| crystal | space group | theory | remark | ΔE_mix vs. Imm2 Ga4AlP4Sb and Imm2 Ga4AlN4Sb [meV per atom] |
|---|---|---|---|---|
| Ga4AlP2N2Sb | Imm2 | DFT-r2SCAN | doubtful: the cell and its end members may not have kept one structure | 72.21 |